DFT results

* HfCo6Al5 (Cmmm): r2SCAN meta-GGA PDOS(E_F) of hafnium 5d orbitals per eV per atom of Hf 0.20, PDOS(E_F) of cobalt 3d orbitals per eV per atom of Co 0.29, PDOS(E_F) of aluminum 3p orbitals per eV per atom of Al 0.12
* Al4AsBi3 (Pmm2): HSE06 hybrid DFT calculated E_g^dir 0.473 eV, hole effective mass m_h* harmonically averaged over directions 0.274 m₀